DFT results

## cadmium diphosphide in Pna2<sub>1</sub>
PET-OMat-S (machine-learned potential) results
unit cell volume (12 atoms): 287.8 Å³

## Hf<sub>3</sub>RhGe<sub>3</sub> in C2/m
r²SCAN results
unit cell volume (Z = 4): 491.1 Å³

## SrHg<sub>2</sub>Cd in Fm-3m
PBEsol results
unit cell volume (Z = 4): 399.2 Å³

## Cd3ZnSe4 in Pmc21
PET-OMAD-S+D3(BJ) (machine-learned potential) results
unit cell volume: 411.4 Å³
number of formula units Z: 2

## β-digallium triselenide
r2SCAN+rVV10 results
unit cell volume (Z = 4): 492.2 Å³
volume per atom: 24.61 Å³

## FeAl<sub>3</sub>Si<sub>2</sub> in Pbcn
PBEsol results
unit cell volume: 340.1 Å³
number of formula units Z: 4
volume per atom: 14.17 Å³

## In<sub>4</sub>GeTe<sub>3</sub> in I4/mmm
PBEsol results
unit cell volume: 440.8 Å³
number of atoms in the cell: 16

## HfNi<sub>4</sub>Be<sub>4</sub> in P4<sub>2</sub>/nmc
r²SCAN results
unit cell volume (18 atoms): 190.1 Å³
volume per atom: 10.56 Å³

## HfTiC2 in R-3m
PET-OMat-S (machine-learned potential) results
unit cell volume (hexagonal axes): 136.7 Å³
number of formula units Z: 3
volume per atom: 11.39 Å³

## Ca<sub>3</sub>Ru in Cmcm
r²SCAN results
unit cell volume: 567.7 Å³
number of formula units Z: 4
volume per atom: 35.48 Å³

## Ag<sub>3</sub>VS<sub>4</sub> in I-42m
r²SCAN results
unit cell volume: 354.7 Å³
number of formula units Z: 2

## TiWO<sub>5</sub> in I4mm
LDA results
unit cell volume: 239.2 Å³
number of atoms in the cell: 14